Calculated properties

formula & space group & theory & onset of direct absorption at 1 per μm [eV] & theoretical onset above band gap [eV] & onset of direct absorption at 10 per μm [eV] & direct absorption at 589 nm [per μm] & efficiency of an ideal solar cell 0.5 μm thick by direct absorption [%] \\
\hline
trigonal Pb$_{2}$BO$_{3}$Br & P321, no. 150 & r²SCAN shifted to the HSE06 gap & 4.40 & 0.12 & 4.67 & 0.00 & 0.0 \\
triclinic C$_{26}$H$_{32}$N$_{10}$NiS$_{2}$ & P-1, no. 2 & r²SCAN+rVV10 shifted to the HSE06 gap & 5.11 & 0.15 & 5.43 & 0.00 & 0.0 \\
orthorhombic CoCuF$_{4}$ & Cmmm, no. 65 & r²SCAN+U shifted to the HSE06 gap & 4.03 & 1.00 & 5.30 & 0.00 & 0.1 \\
tetragonal HgMnS$_{4}$C$_{4}$N$_{4}$ & I-4, no. 82 & r²SCAN shifted to the HSE06 gap & 3.69 & 0.23 & 4.01 & 0.00 & 0.5 \\
monoclinic FeCuAg$_{2}$F$_{7}$ & C2/c, no. 15 & r²SCAN+U shifted to the HSE06 gap & 3.11 & 0.02 & 3.22 & 0.00 & 3.4 \\
triclinic SrB$_{4}$O$_{6}$F$_{2}$ & P-1, no. 2 & r²SCAN shifted to the HSE06 gap & 8.44 & 0.67 & 9.19 & 0.00 & 0.0 \\
orthorhombic H$_{3}$O$_{5}$BeP & Pna2$_{1}$, no. 33 & r²SCAN shifted to the HSE06 gap & 8.73 & 1.22 & 9.46 & 0.00 & 0.0 \\
C9H9Cl2N3O3S & P-1 & r²SCAN+rVV10 shifted to the HSE06 gap & 5.03 & 0.03 & 5.05 & 0.00 & 0.0 \\
C16H16Se2 & P21/c & r²SCAN+rVV10 shifted to the HSE06 gap & 4.23 & 0.02 & 4.49 & 0.00 & 0.0 \\